DFT results

| Formula | Symmetry | System | Method | Remark | Result |
|---|---|---|---|---|---|
| SrLi<sub>6</sub>F<sub>8</sub> | R-3 | - | r²SCAN+D3(BJ) | - | ⟨ε<sub>∞</sub>⟩ 1.991; polarization-averaged long-wavelength refractive index 1.411; double refraction (n<sub>e</sub> − n<sub>o</sub>) -0.003 |
| K<sub>2</sub>TlPBr<sub>6</sub> | R-3 | - | GGA-PBEsol | doubtful | ⟨ε<sub>∞</sub>⟩ 5.485; polarization-averaged long-wavelength refractive index 2.342 |
| ScAgSnS<sub>3</sub> | Cmc2<sub>1</sub> | - | GGA-PBEsol | - | ⟨ε<sub>∞</sub>⟩ 12.42; polarization-averaged long-wavelength refractive index 3.524 |
| MgZnTe2 | Pmc21 | -1.2% biaxial strain in the (100) plane | r²SCAN+D3(BJ)-ATM | - | ⟨ε<sub>∞</sub>⟩ 6.174; polarization-averaged long-wavelength refractive index 2.485 |